First-principles data

According to DFT (PBEsol), Zr3AlB (space group Pm-3m) has a cell volume V (Z = 1) of 95.50 Å³ and a volume per atom of 19.10 Å³. According to r2SCAN+rVV10, BiMg2VO6 (space group Pnma) has a cell volume V (40 atoms) of 520.8 Å³. At the PET-OMat-S (machine-learned potential) level, TaNbN2 (space group Imm2) shows a cell volume V of 88.24 Å³ and a number of formula units Z of 2. At the r2SCAN+U level, CaCu2Sc2O6 (space group I4/mmm) shows a cell volume V of 245.3 Å³ and a number of atoms in the cell of 22.